Computed values

Mo3Ir (Pm-3n) | PBEsol+DMFT | electronic heat capacity coefficient γ: 11.628 mJ/(mol K²)
Eu<sub>2</sub>Cu<sub>3</sub>Ag<sub>6</sub>In<sub>8</sub> (R-3m, No. 166) | PBEsol, quasi-harmonic to first order, at constant pressure, with the electrons' part, if any | heat capacity at constant pressure at 300 K by PBEsol: 490 J/(mol K)
anti-CdI2-type tantalum hemicarbide (Ta2C) | r²SCAN | energy above hull: 0.0 meV/atom | cohesive energy: 8.54 eV/atom | states at Fermi level: 0.21 per eV per atom | unenhanced Sommerfeld coefficient: 1.47 mJ/(mol K²) | density: 14.99 g/cm³ | formation energy with spin-orbit coupling: -0.713 eV/atom; vs measured: density = 15.2 g/cm³, formation enthalpy = -51 kcal/mol (298 K); Ta2C (hexagonal): cohesive energy = 8.58 eV per atom (atomization energy from thermochemical data at 298 K)
VMnGa (I4mm, No. 107) | r²SCAN | energy above hull: 0.0 meV/atom | cohesive energy: 3.89 eV/atom | states at Fermi level: 0.28 per eV per atom | unenhanced Sommerfeld coefficient: 1.98 mJ/(mol K²) | density: 6.87 g/cm³
LaIrIn<sub>4</sub> (Pmma, No. 51) | r²SCAN | energy above hull: 30 meV/atom | cohesive energy: 3.99 eV/atom | states at Fermi level: 0.26 per eV per atom | unenhanced Sommerfeld coefficient: 3.72 mJ/(mol K²) | density: 9.27 g/cm³ | formation energy with spin-orbit coupling: -0.541 eV/atom
Zr<sub>5</sub>MoRh<sub>4</sub> (P4/mmm, No. 123) | PBEsol+DMFT | electronic heat capacity coefficient γ: 16.38 mJ/(mol K²)
Zr3TiO (Pm-3m) | PBEsol+DMFT | electronic heat capacity coefficient γ: 11.145 mJ/(mol K²)
Hf<sub>4</sub>Mn (I4/m, No. 87) | PBEsol+DMFT | electronic heat capacity coefficient γ: 11.675 mJ/(mol K²)
MnPd<sub>8</sub> (I4/mmm, No. 139) | r²SCAN, harmonic, at constant volume | harmonic heat capacity at 298 K by r2SCAN: 214.2 J/(mol K)
SrSc<sub>2</sub>Si<sub>3</sub>O<sub>10</sub> (P2<sub>1</sub>/m, No. 11) | r²SCAN | isochoric heat capacity (50 K): 30 J/(mol K) | isochoric heat capacity (100 K): 98 J/(mol K) | isochoric heat capacity (200 K): 203 J/(mol K) | isochoric heat capacity (298 K): 267 J/(mol K) | isochoric heat capacity (600 K): 350 J/(mol K) | isochoric heat capacity (1000 K): 379 J/(mol K)
Pd14AlSn (P4/mmm) | r²SCAN | energy above hull: 20 meV/atom | cohesive energy: 4.31 eV/atom | states at Fermi level: 0.87 per eV per atom | unenhanced Sommerfeld coefficient: 32.8 mJ/(mol K²) | density: 11.25 g/cm³ | formation energy with spin-orbit coupling: -0.288 eV/atom
CaV(BO<sub>3</sub>)<sub>2</sub> (P-1, No. 2) | r²SCAN+U | isochoric heat capacity (50 K): 15 J/(mol K) | isochoric heat capacity (100 K): 55 J/(mol K) | isochoric heat capacity (200 K): 119 J/(mol K) | isochoric heat capacity (298 K): 157 J/(mol K) | isochoric heat capacity (600 K): 212 J/(mol K) | isochoric heat capacity (1000 K): 234 J/(mol K)